At the GGA-PBE level, Re<sub>2</sub>B<sub>2</sub>P (No. 194) shows a unit-cell volume (10 atoms) of 111.1 Å³.

At the GGA-PBE level, TiNbN2 (P4/mmm) shows a volume of the conventional unit cell of 41.56 Å³ and a number of formula units Z of 1.

According to r²SCAN, Ni<sub>4</sub>BP (No. 26) has a cell volume of 116.9 Å³, a number of atoms in the cell of 12 and a volume per atom of 9.740 Å³.

At the r2SCAN+rVV10 level, xenon dihydride (No. 139) shows a conventional cell volume of 184.9 Å³ and a number of formula units Z of 2.

According to PET-OMAD-S (machine-learned potential), Ta5Nb3N12 (Pm) has a volume of the conventional unit cell of 196.3 Å³ and a number of atoms in the cell of 20.

At the GGA-PBEsol level, CsPbSb (No. 156) shows a unit-cell volume (3 atoms) of 124.4 Å³.

At the HSE level, Ba<sub>4</sub>Ge<sub>5</sub>Si<sub>3</sub>O<sub>20</sub> (No. 1) shows a unit cell volume of 517.1 Å³, a number of formula units Z of 1 and a volume per atom of 16.16 Å³.

At the HSE level, Pd2Al (I4/mcm) shows a volume of the conventional unit cell of 177.4 Å³ and a number of atoms in the cell of 12.

At the GGA-PBE level, AuAgPd<sub>2</sub>In<sub>2</sub> (No. 187) shows a volume of the unit cell (Z = 1) of 109.5 Å³ and a volume per atom of 18.25 Å³.

At the r²SCAN level, LiRh<sub>2</sub>Au<sub>2</sub>In<sub>7</sub> (No. 2) shows a volume of the conventional unit cell (12 atoms) of 239.9 Å³.

According to GGA-PBEsol, tantalum dioxide chloride (No. 123) has a cell volume of 73.70 Å³ and a number of atoms in the cell of 4.

According to r2SCAN+rVV10, Sc<sub>2</sub>P (No. 129) has a unit cell volume of 110.7 Å³, a number of formula units Z of 2 and a volume per atom of 18.45 Å³.

According to r2SCAN+U+rVV10, Y<sub>2</sub>CuGe<sub>4</sub>O<sub>12</sub> (No. 2) has a unit cell volume (19 atoms) of 247.6 Å³.

According to MACE-MPA-0 (machine-learned potential), Ga<sub>3</sub>BP<sub>4</sub> (No. 38) has a unit cell volume of 294.7 Å³ and a number of formula units Z of 2.

According to GGA-PBE, LaIrGe<sub>3</sub> (No. 107) has a conventional cell volume (10 atoms) of 203.6 Å³.

At the GGA-PBEsol level, IrNi<sub>3</sub>GeSi<sub>3</sub> (No. 6) shows a cell volume (Z = 1) of 102.5 Å³.